Computed values

a fit to the RPA's screening (on r2SCAN's bands) run on LiCa₃AlAs₂S₂ [R3m, No. 160] finished: screening parameter = 1.22 Å⁻¹
r2SCAN+rVV10 run on CsK₂InBi₂ [Ibam, No. 72] finished: E above hull = 45 meV atom⁻¹, cohesive energy = 2.21 eV/atom, D_calc = 4.61 g/cm³, SOC-corrected formation energy = -0.476 eV/atom